First-principles data

Crystal, Space group, Functional, Volume of the unit cell (hexagonal axes) [Å³], Number of formula units Z, Volume per atom [Å³]
C4GeSn5, R3m, rev-vdW-DF2, 551.5, 3, 18.38